SevenNet-l3i5 (machine-learned potential) run on Ba2Se3 (No. 36) finished: unit cell volume = 676.1 Å³, number of atoms in the cell = 20, volume per atom = 33.81 Å³
DFT-r2SCAN run on Ni4Fe5 (No. 139) finished: unit cell volume = 202.5 Å³, number of atoms in the cell = 18
SevenNet-l3i5 (machine-learned potential) run on Zr3CrAl3Si2 (P-62m) finished: unit cell volume (9 atoms) = 152.7 Å³
DFT-r2SCAN run on VTiCN (No. 129) finished: unit cell volume (Z = 2) = 74.08 Å³
PET-MAD-S 1.6 (machine-learned potential) run on hexagonal zinc telluride (No. 186) finished: unit cell volume = 114.1 Å³, number of formula units Z = 2, volume per atom = 28.52 Å³
r²SCAN+rVV10 run on MgErRbBr6 (No. 149) finished: unit cell volume (9 atoms) = 337.7 Å³
rev-vdW-DF2 run on SnPbCl4 (No. 166) finished: unit cell volume (hexagonal axes, 18 atoms) = 540.5 Å³, volume per atom = 30.03 Å³
DFT (LDA) run on perovskite potassium zinc fluoride finished: unit cell volume (Z = 1) = 62.70 Å³, volume per atom = 12.54 Å³
r²SCAN+rVV10 run on cesium sodium indium chloride (No. 225) finished: unit cell volume (Z = 4) = 1146 Å³
GFN1-xTB (tight binding) run on titanium nitride finished: unit cell volume (8 atoms) = 73.33 Å³
DFT-r2SCAN run on NaSbF6 (Fm-3m) finished: unit cell volume = 575.0 Å³, number of atoms in the cell = 32
DFT-r2SCAN run on alpha-vanadium pentoxide finished: unit cell volume (14 atoms) = 178.4 Å³
DFT-PBEsol run on WTaNb4 (No. 10) finished: unit cell volume = 102.9 Å³, number of formula units Z = 1, volume per atom = 17.14 Å³
DFT-r2SCAN run on NiPt (I41/amd) finished: unit cell volume = 105.1 Å³, number of formula units Z = 4
rev-vdW-DF2 run on GaSc3Sb4Se4Te8 (No. 6) finished: unit cell volume = 580.9 Å³, number of atoms in the cell = 20, volume per atom = 29.05 Å³
r²SCAN+rVV10 run on TmHBrCl (No. 186) finished: unit cell volume (Z = 2) = 158.6 Å³
r²SCAN+D3(BJ)-ATM run on AuGeAs (No. 5) finished: unit cell volume (12 atoms) = 256.8 Å³
r²SCAN+rVV10 run on C6H14N2 (No. 14) finished: unit cell volume = 328.7 Å³, number of atoms in the cell = 44
DFT-PBEsol run on MoTa2 (No. 69) finished: unit cell volume (12 atoms) = 201.5 Å³
PBE+U run on CdGeCrO4 (No. 62) finished: unit cell volume (Z = 4) = 380.0 Å³
DFT-r2SCAN run on GaY4N3 (No. 194) finished: unit cell volume (Z = 2) = 275.0 Å³
r²SCAN+rVV10 run on Sn2InLi3 (No. 63) finished: unit cell volume (Z = 4) = 512.2 Å³
SevenNet-l3i5 (machine-learned potential) run on TiPbSr2O6 (No. 123) finished: unit cell volume (Z = 1) = 139.4 Å³
GFN1-xTB (tight binding) run on HfTiV2N4 (Pmm2) finished: unit cell volume = 69.01 Å³, number of atoms in the cell = 8